First-principles data

compound & space group & functional & result \\
\hline
tetragonal HfNiRhZn & I$\bar{4}$m2, no. 119 & PET-OMat-S (machine-learned potential) & volume of the conventional unit cell 117.9 Å³; number of atoms in the cell 8 \\
rhombohedral Al$_2$B$_2$Na$_2$O$_7$ & R3, no. 146 & r²SCAN & cell volume V (hexagonal axes) 466.8 Å³; number of formula units Z 3 \\
B2 CoAl & Pm-3m & WC & unit cell volume (2 atoms) 22.73 Å³ \\
CdPt3O6 & Cmmm & r2SCAN+rVV10 & unit cell volume (Z = 2) 232.6 Å³ \\
orthorhombic BBaO$_4$Sb & Pnma, no. 62 & r²SCAN & unit cell volume 432.0 Å³; number of atoms in the cell 28; volume per atom 15.43 Å³ \\
trigonal CaCoO$_6$Ru & P$\bar{3}$1m, no. 162 & PBEsol & unit cell volume (Z = 2) 212.3 Å³ \\
monoclinic Ag$_2$Ca$_2$ClITe$_2$ & C2/m, no. 12 & rev-vdW-DF2 & conventional cell volume 960.0 Å³; number of atoms in the cell 32 \\
rhombohedral Ca$_2$O$_8$P$_2$Sr & R$\bar{3}$m, no. 166 & HSE06 & cell volume (hexagonal axes, Z = 3) 463.3 Å³ \\
tetragonal AuCoCuNi$_2$ & P4mm, no. 99 & PBEsol & volume of the conventional unit cell 119.8 Å³; number of formula units Z 2 \\
BaSrScSbO6 & F-43m & vdW-DF3-opt1 & cell volume V 539.3 Å³; number of atoms in the cell 40 \\
MgZn2SSe2 & P3m1 & PBEsol & unit cell volume (Z = 1) 108.4 Å³ \\
monoclinic BrILa & P2$_1$/m, no. 11 & HSE06+D3(BJ) & unit cell volume 205.6 Å³; number of atoms in the cell 6 \\
VFe2Ni & R-3m & r²SCAN & unit cell volume (hexagonal axes) 422.3 Å³; number of atoms in the cell 36; volume per atom 11.73 Å³ \\
MnP-type NiSi & - & OFR2 & cell volume V 94.98 Å³; number of formula units Z 4 \\
triclinic NaO$_3$P & P$\bar{1}$, no. 2 & r²SCAN & cell volume V (Z = 6) 379.5 Å³; volume per atom 12.65 Å³ \\
hexagonal BBeNi$_3$Y & P6/mmm, no. 191 & r²SCAN & unit cell volume 140.3 Å³; number of formula units Z 2 \\
NiAuAgIn2 & P3m1 & LDA & unit-cell volume (5 atoms) 90.38 Å³ \\
tetragonal AgF$_4$Y & I4$_1$md, no. 109 & r²SCAN & unit cell volume 408.7 Å³; number of formula units Z 4; volume per atom 17.03 Å³ \\
monoclinic P$_3$Sc$_2$Y$_2$Zr & C2/m, no. 12 & r2SCAN+rVV10 & unit cell volume 692.2 Å³; number of formula units Z 4 \\
Rb2NaCrI6 & C2/m & r2SCAN+U+rVV10 & unit cell volume 784.0 Å³; number of formula units Z 2 \\
HgZnSe2 & Cm & r²SCAN & volume of the unit cell 413.9 Å³; number of formula units Z 4; volume per atom 25.87 Å³ \\
SrPd2InSi & P4/nmm & r²SCAN & volume of the unit cell (10 atoms) 206.1 Å³ \\
tetragonal CsMgP & P4/nmm, no. 129 & r2SCAN+rVV10 & unit-cell volume 170.2 Å³; number of formula units Z 2; volume per atom 28.36 Å³ \\
triclinic Al$_2$Be$_2$N$_3$P$_3$Si$_2$ & P1, no. 1 & optPBE-vdW & volume of the unit cell 155.8 Å³; number of formula units Z 1; volume per atom 12.98 Å³ \\
monoclinic BaS$_3$Te & P2$_1$/m, no. 11 & r²SCAN & volume of the unit cell 296.9 Å³; number of formula units Z 2; volume per atom 29.69 Å³ \\
SrSiOS2 & Cm & r²SCAN & unit cell volume (30 atoms) 728.7 Å³ \\
monoclinic O$_3$PbSi & P2/c, no. 13 & HSE06+D3 & volume of the unit cell 871.2 Å³; number of atoms in the cell 60 \\
MgCdHg4O6 & P3m1 & PBEsol & cell volume (12 atoms) 196.0 Å³ \\
monoclinic Na$_5$NpO$_4$ & C2/m, no. 12 & r2SCAN+U & unit cell volume (Z = 2) 339.6 Å³ \\
AgOsF6 & R-3 & r²SCAN & unit cell volume (hexagonal axes, 24 atoms) 364.6 Å³ \\
In4SSeTe4 & Cm & optB88-vdW & cell volume V 611.0 Å³; number of formula units Z 2 \\
tetragonal Sc$_2$Si$_2$Zn & P4/mbm, no. 127 & MACE-MPA-0 (machine-learned potential) & unit cell volume (10 atoms) 173.2 Å³ \\